[optB86b-vdW] Ac₂CoSi (space group R3m): energy barrier for interlayer sliding = 2.18 meV Å⁻², energy barrier for interlayer sliding at the more resistant gap if two exist = 2.18 meV Å⁻²